DFT results

Task: estimate the r²SCAN result for a (100)-oriented cubic Hf<sub>3</sub>N<sub>4</sub> surface.
Answer: adsorption energy of whole CH4 in r2SCAN -0.34 eV